DFT results

r2SCAN+SOC gives InNiY (P31m) an electronic DOS in a window of about ±0.4 eV centered on the Fermi energy of 0.683 states/eV per atom.
DFT-r2SCAN gives Nb7Ni6 μ phase a mean atoms-in-molecules (AIM) charge on Nb of 0.63 e and a mean atoms-in-molecules (AIM) charge on Ni of -0.74 e.
r2SCAN+rVV10 gives cubic PbTiO3(100) on a tetragonal Cu2ZnSnSe4(100) substrate a work of separation per unit area of 0.344 J/m2, a shortest interatomic distance across the interface of 2.82 Å and an interface dipole of 0.834 eV.
DFT-r2SCAN gives O6PdSb2 (P4_2/mnm) an oxygen 2p occupation number per atom of 5.0 and an O 2p-band center vs. VBM (occupied states) of -4.29 eV.
r2SCAN+U predicts that Ag2Ni2AsO6 (C2/m) has a density of 6.30 g cm⁻³.
r2SCAN with HSE06 band edges gives crystalline Nb3MoN4/a-ZrO2 (remark: a learned potential made the glass; doubtful) a φBp of 4.203 eV.
DFT-r2SCAN predicts that La8Ru2Ir3 (C2/m) has a partial DOS of La 5d states at EF per eV and La atom of 0.52, a partial DOS of La 4f states at EF per eV and La atom of 0.044, a partial DOS of Ru 4d states at EF per eV and Ru atom of 0.23 and a partial DOS of Ir 5d states at EF per eV and Ir atom of 0.10.
r2SCAN+U+rVV10 predicts that Br3InMn (Pnma) has a hole eff. mass (a direction) of 0.64 m0, a hole effective mass along [010] of 1.2 m0 and a c-axis hole mass mh,c of 5.6 m0.
DFT-r2SCAN predicts that Sr2Cu4SnGe3 (P-4m2) has a mean atoms-in-molecules (AIM) charge on Sr of 1.38 e, a mean atoms-in-molecules (AIM) charge on Cu of -0.27 e, a mean atoms-in-molecules (AIM) charge on Sn of -0.05 e and a mean atoms-in-molecules (AIM) charge on Ge of -0.54 e.
r2SCAN+U gives NaLiUBr6 (P-31c) a distance to the convex hull of 4 meV per atom and a density of 4.40 g cm⁻³.
DFT-r2SCAN predicts that Al3Sc2 (Fdd2) has a shear modulus G of 48.6 GPa, a tensile modulus of 122 GPa, a Poisson's ratio (μ) of 0.25, a density of 2.95 g cm⁻³, a bulk modulus under hydrostatic loading of 82.8 GPa and a universal anisotropy factor AU of 0.80.
DFT-r2SCAN predicts that YAsP4 (P21/m) has an rms atomic displacement of yttrium per Cartesian direction at 0 K of 0.039 Å, an rms atomic displacement of arsenic per Cartesian direction at 0 K of 0.042 Å and an rms atomic displacement of phosphorus per Cartesian direction at 0 K of 0.049 Å.
DFT-HSE06 gives a neutral As-on-P antisite in ordered ScP0.5As0.5 (P4/mmm) (32-atom supercell, elemental reference states) (remark: doubtful: it includes the strain energy of another functional's geometry) an E_form of 0.15 eV.
DFT-HSE06 predicts that the (40-1) facet of Cl2O7Pr2Ta2 (C2/m) (Cl termination above O, from the bulk band edges) (remark: 4f levels left out) has a surface ionization energy of 8.08 eV.
DFT-HSE06 gives Sc3RhO6 (R-3) a calculated energy band gap of 3.85 eV.
DFT-r2SCAN predicts that NbS4 (P4/mcc) has a minimum ħω_p over polarizations of 2.26 eV, an Ep,mid/Ep,max of the three principal plasma energies of 0.52, an integrated solar absorptance A_sol of an optically flat surface of 63 %, a light transmittance τv of a layer of thickness 10 nm under daylight illumination of 48 %, a localised surface plasmon Q factor (−ε1/ε2) for 633 nm light of 0.00 and a R(633 nm) of 34 %.